First-principles data

When RuAsP in Pmn2₁ (temperature: 300 K) is calculated with r²SCAN, the lattice contribution to the thermal conductivity along a within one grain of size 100 nm is 20 W m⁻¹ K⁻¹, the intragrain lattice thermal conductivity along b for a grain size of 100 nm is 15 W m⁻¹ K⁻¹ and the κL along c in a single 100 nm grain is 17 W m⁻¹ K⁻¹.